Se4 Tc1 V1 (Cm, #8) / r2SCAN+rVV10 / interband part of Im ε(ω) at a photon energy of 0.5 eV: 20 / interband part of Im ε(ω) at a photon energy of 0.75 eV: 21 / interband part of Im ε(ω) at a photon energy of 1 eV: 11 / interband part of Im ε(ω) at a photon energy of 1.25 eV: 11 / interband part of Im ε(ω) at a photon energy of 1.5 eV: 9.3 / interband part of Im ε(ω) at a photon energy of 2 eV: 8.2